DFT results

Task: estimate the DFT-PBEsol result for neutral antisite Al on the As sublattice in Ga₃AlAs₂Sb₂ [Cmm2] (32-atom cell) (remark: doubtful).
Answer: net spin moment of the cell 0.296 μB and largest spin moment on one atom 0.037 μB

Q: What does DFT-PBEsol give for Ca substituting for K in CsK2ScP2O8 [P-3m1] (1 in 4) (remark: doubtful)?
A: The net spin moment of the cell is 0.424 μB and the largest spin moment on one atom is 0.360 μB.

Q: What does r2SCAN+rVV10 give for Cd incorporated on the Bi sublattice in a sheet of Bi₂Sb₂S₃Te₃ (1 in 4) (remark: doubtful)?
A: The net spin moment of the cell is 1 μB.

Q: What does r2SCAN+rVV10 give for a neutral Mn vacancy (site 1 of 2) in Co2Mn3O8 [C2/m] (26-atom cell)?
A: The net spin moment of the cell is 1 μB and the largest spin moment on one atom is 2.847 μB.

Task: estimate the r2SCAN+D3(BJ) result for a neutral Br vacancy (site 3 of 3) in NbSeBr3 [P2/c] (40-atom cell).
Answer: net spin moment of the cell 1 μB and largest spin moment on one atom 0.805 μB

Task: estimate the DFT-r2SCAN result for P incorporated on the O sublattice (4-fold site) in MgCuVO₄ [Cmcm] (1 in 16).
Answer: net spin moment of the cell 1 μB and largest spin moment on one atom 0.247 μB

Task: estimate the HISS result for vanadium incorporated on the Cr sublattice in Cr₄AgZnS₈ [F-43m] (25% V).
Answer: net spin moment of the cell 10 μB and largest spin moment on one atom 2.944 μB

Q: What does DFT-r2SCAN give for a neutral native F interstitial in FrOsF₆ [R-3] (24-atom cell) (remark: doubtful: the moment doesn't fit the electron count, so bands are partly filled on this k-mesh)?
A: The net spin moment of the cell is 9.089 μB and the largest spin moment on one atom is 2.179 μB.

Q: What does TASK give for Ru incorporated on the Cu sublattice in dicopper oxide [Pn-3m] (1 in 16)?
A: The net spin moment of the cell is 2.997 μB and the largest spin moment on one atom is 2.004 μB.

Q: What does AM05 give for Na substituting for Ca in CaSnO3 [R-3] (1 in 8)?
A: The net spin moment of the cell is 0.955 μB and the largest spin moment on one atom is 0.064 μB.

Task: estimate the PBE0 result for Y incorporated on the Ti sublattice in cubic strontium titanium oxide (1 in 8) (remark: doubtful).
Answer: net spin moment of the cell 0.500 μB and largest spin moment on one atom 0.046 μB

Q: What does vdW-DF give for Cd incorporated on the Ni sublattice in hexagonal perovskite barium nickel trioxide (1 in 6)?
A: The net spin moment of the cell is 1.99 μB and the largest spin moment on one atom is 0.230 μB.